Compound, Space group, System, Theory, Result
SbAsOSeS, P21/c, O vacancy, the study of a defect in HSE06 (with r²SCAN+rVV10's lattice and size correction), donor level below the CBM (HSE06) 2.11 eV; EA − E_VBM of the defect (HSE06) 2.17 eV; distance of the deepest anion-vacancy transition level from the closest band edge in HSE06 0.67 eV
CdZn3Se4, I-42m, Se vacancy, the study of a defect in HSE06 (with r²SCAN+rVV10's lattice and size correction), donor level below the CBM (HSE06) 1.00 eV; distance of the deepest anion-vacancy transition level from the closest band edge in HSE06 1.00 eV